rhombohedral Ba2 Pd6 Si1 Zn1 in R-3m by r2SCAN => shear modulus G 25.4 GPa, Young's modulus (Y) 69.5 GPa, Poisson ratio (ν) 0.37, crystal density 7.89 g/cm^3, B 87.9 GPa, universal anisotropy index A^U 0.84
hexagonal Na6 S4 Zn1 in P63mc by r2SCAN => shear modulus G 16.2 GPa, Young's modulus (Y) 41.9 GPa, Poisson ratio (ν) 0.30, crystal density 2.34 g/cm^3, B 34.1 GPa, universal anisotropy index A^U 0.07
orthorhombic La2Se3 (lanthanum sesquiselenide) in Pnma by r2SCAN+rVV10 => shear modulus G 33.1 GPa, Young's modulus (Y) 85.1 GPa, Poisson ratio (ν) 0.28, crystal density 6.10 g/cm^3, B 64.8 GPa, universal anisotropy index A^U 0.24 [measured: La2Se3 (cubic, I-43d): density = 6.15 g/cm³ (theoretical density)]
hexagonal Nb1 Rh6 Zr1 in P63/mmc by r2SCAN => shear modulus G 129 GPa, Young's modulus (Y) 330 GPa, Poisson ratio (ν) 0.28, crystal density 11.2 g/cm^3, B 252 GPa, universal anisotropy index A^U 0.10
hexagonal Fe6 Hf1 Ta1 in P-6m2 by r2SCAN => shear modulus G 97 GPa, Young's modulus (Y) 246 GPa
tetragonal Co2 In1 Ti1 in P4/mmm by r2SCAN => shear modulus G 85 GPa, Young's modulus (Y) 211 GPa
orthorhombic Co3 Si1 in Cmcm by r2SCAN => shear modulus G 110 GPa, Young's modulus (Y) 284 GPa, Poisson ratio (ν) 0.29, crystal density 8.11 g/cm^3, B 225 GPa, universal anisotropy index A^U 0.94
Y4Ge2N in I4/mmm by r2SCAN => shear modulus G 52.9 GPa, Young's modulus (Y) 132 GPa, Poisson ratio (ν) 0.25, crystal density 5.35 g/cm^3, B 88.8 GPa, universal anisotropy index A^U 0.32
tetragonal Al1 Ti2 Zn2 in P4/m by r2SCAN => shear modulus G 59 GPa, Young's modulus (Y) 150 GPa
trigonal Cs1 K2 Nb2 O8 Y1 in P-3 by r2SCAN => shear modulus G 28 GPa, Young's modulus (Y) 69 GPa
monoclinic Na1 O6 Os1 Sr2 in P21/c by r2SCAN => shear modulus G 42.4 GPa, Young's modulus (Y) 109 GPa, Poisson ratio (ν) 0.29, crystal density 6.01 g/cm^3, B 83.7 GPa, universal anisotropy index A^U 0.36
orthorhombic Nb3 O12 Ta2 in Pbcn by r2SCAN => shear modulus G 28.6 GPa, Young's modulus (Y) 75.4 GPa, Poisson ratio (ν) 0.32, crystal density 4.46 g/cm^3, B 66.4 GPa, universal anisotropy index A^U 0.51
vacancy-ordered double perovskite cesium hexachlorostannate(IV) in Fm-3m by r2SCAN+rVV10 => shear modulus G 8.5 GPa, Young's modulus (Y) 21.7 GPa, Poisson ratio (ν) 0.27, crystal density 3.65 g/cm^3, B 15.5 GPa, universal anisotropy index A^U 0.46
tetragonal Ge1 Hf3 O8 in I-42m by r2SCAN => shear modulus G 53.7 GPa, Young's modulus (Y) 149 GPa, Poisson ratio (ν) 0.39, crystal density 9.43 g/cm^3, B 227 GPa, universal anisotropy index A^U 5.6
CuPt-ordered In0.5Ga0.5As by r2SCAN+rVV10 => shear modulus G 36 GPa, Young's modulus (Y) 90 GPa
tetragonal Br5 Rb1 Sn2 in I4/mcm by r2SCAN+rVV10 => shear modulus G 10.3 GPa, Young's modulus (Y) 25.4 GPa, Poisson ratio (ν) 0.23, crystal density 4.71 g/cm^3, B 15.5 GPa, universal anisotropy index A^U 0.34